1. CdSb2S4 [C2/m]: rVV10 mean electron mass 0.29 m_e
2. rhombohedral La2ON [R-3m]: r2SCAN meta-GGA wavelength (dip in reflectance) 550 nm, reflectance (dip in reflectance) 1 %